Calculations on Nb₇Fe₄Ge₂ (space group C2/m) (double counting: fixed, bands: r2scan, kelvin: 600) with r²SCAN+DMFT at 600 K with a fixed double counting yield a proportion of states on the magnetic ions at the poorer edge of the DMFT band gap, defined as 0 if the gap is absent or set by a broad band of 0.00 %. Calculations on Ge₂VN₄ (space group P6₃/mmc) (j: 0.0, double counting: fixed, bands: pbesol, kelvin: 600) with PBEsol+DMFT at 600 K with J = 0 eV and a fixed double counting yield a proportion of states on the magnetic ions at the poorer edge of the DMFT band gap, defined as 0 if the gap is absent or set by a broad band of 0.00 %. Calculations on Sc₃Co₄Pd₂In₃ (space group I4/mmm) (double counting: fixed, bands: r2scan, kelvin: 600) with r²SCAN+DMFT at 600 K with a fixed double counting yield a proportion of states on the magnetic ions at the poorer edge of the DMFT band gap, defined as 0 if the gap is absent or set by a broad band of 0.00 %. With PBEsol+DMFT at 600 K with a fixed double counting, we obtain for Co₇Si (space group Im3̄m) (double counting: fixed, bands: pbesol, kelvin: 600) a proportion of states on the magnetic ions at the poorer edge of the DMFT band gap, defined as 0 if the gap is absent or set by a broad band of 0.00 % and a site-averaged persistent magnetic moment μ_Co in DMFT of 0.96 μ_B. Calculations on Zr₂FeN (space group P6₃/mmc) (double counting: fixed, bands: pbesol, kelvin: 600) with PBEsol+DMFT at 600 K with a fixed double counting yield a proportion of states on the magnetic ions at the poorer edge of the DMFT band gap, defined as 0 if the gap is absent or set by a broad band of 0.00 %. With PBEsol+DMFT at 600 K with a fixed double counting, we obtain for Sc₂MnCo₃ (space group P6₃/mmc) (double counting: fixed, bands: pbesol, kelvin: 600) a proportion of states on the magnetic ions at the poorer edge of the DMFT band gap, defined as 0 if the gap is absent or set by a broad band of 0.00 %. Calculations on CaRu₂Ge₂ (space group I4/mmm) with r²SCAN+DMFT at 600 K with a fixed double counting yield a proportion of states on the magnetic ions at the poorer edge of the DMFT band gap, defined as 0 if the gap is absent or set by a broad band of 0.00 %. With r²SCAN+DMFT at 600 K, we obtain for Nb₂VN₃ (space group P6₃/mmc) (double counting: following, bands: r2scan, kelvin: 600) a proportion of states on the magnetic ions at the poorer edge of the DMFT band gap, defined as 0 if the gap is absent or set by a broad band of 0.00 %. Calculations on cubic perovskite SrVO₃ (double counting: fixed, bands: r2scan, kelvin: 600) with r²SCAN+DMFT at 600 K with a fixed double counting yield a proportion of states on the magnetic ions at the poorer edge of the DMFT band gap, defined as 0 if the gap is absent or set by a broad band of 0.00 %. Calculations on Y6MnTe2 (space group P-62m) (double counting: fixed, bands: r2scan, kelvin: 600) with r²SCAN+DMFT at 600 K with a fixed double counting yield a proportion of states on the magnetic ions at the poorer edge of the DMFT band gap, defined as 0 if the gap is absent or set by a broad band of 0.00 %. With r²SCAN+DMFT at 600 K with a fixed double counting, we obtain for VCrCo₂Si₂ (space group Pmn2₁) a proportion of states on the magnetic ions at the poorer edge of the DMFT band gap, defined as 0 if the gap is absent or set by a broad band of 0.00 %. Calculations on SrV₄O₁₀ (space group P1̄) with PBEsol+DMFT at 600 K yield a proportion of states on the magnetic ions at the poorer edge of the DMFT band gap, defined as 0 if the gap is absent or set by a broad band of 49 %. Calculations on GdFeAl4 (space group P21/m) (double counting: fixed, bands: r2scan, kelvin: 600) with r²SCAN+DMFT at 600 K with a fixed double counting yield a proportion of states on the magnetic ions at the poorer edge of the DMFT band gap, defined as 0 if the gap is absent or set by a broad band of 0.00 %. With r²SCAN+DMFT at 600 K with a fixed double counting, we obtain for Li₂MnN₂ (space group Ibam) (double counting: fixed, bands: r2scan, kelvin: 600) a proportion of states on the magnetic ions at the poorer edge of the DMFT band gap, defined as 0 if the gap is absent or set by a broad band of 0.00 %. With r²SCAN+DMFT at 600 K with a fixed double counting, we obtain for Co₃Rh₅ (space group P4̄m2) (double counting: fixed, bands: r2scan, kelvin: 600) a proportion of states on the magnetic ions at the poorer edge of the DMFT band gap, defined as 0 if the gap is absent or set by a broad band of 0.00 %. Calculations on Zr₃TiMnRuO (space group F4̄3m) (double counting: fixed, bands: pbesol, kelvin: 600) with PBEsol+DMFT at 600 K with a fixed double counting yield a proportion of states on the magnetic ions at the poorer edge of the DMFT band gap, defined as 0 if the gap is absent or set by a broad band of 0.00 %.